crystal  space group  system  measured  theory  electron-phonon resistivity at 300 K [μΩ cm]
Er2Rh3Si  R-3m  -  -  r²SCAN  25.0
ZrNbC2  R-3m, #166  -  Zr0.5Nb0.5C (alloy, Fm-3m): resistivity 68 μΩ cm (before irradiation)  r²SCAN  23.0
Mo5As4  I4/m, #87  -  -  r²SCAN  46.0
Ni2ZnAl  P4/mmm, #123  -  -  r²SCAN  7.9
Heusler Ru2MnSi  -  -  -  PBEsol  35.0
NaCl-type lanthanum monoxide  -  -1.5% (001) biaxial strain  unstrained LaO (NaCl type, Fm-3m): resistivity 270 μΩ cm (300 K)  PBEsol  14.1
Ba2AuIn3  Cm, #8  -  -  PBEsol  118.1
Y2Pd2In  P4/mbm, #127  -  -  r²SCAN  38.0
Ti2MoSb  P4/mmm, #123  -  -  r²SCAN  31.9
cubic Laves phase CaPd2  -  -  -  r²SCAN  20.0
CaLaAu2  Fm-3m, #225  -  -  PBEsol  22.5
Ti8CuAg3  P4/mmm, #123  -  -  r²SCAN  38.0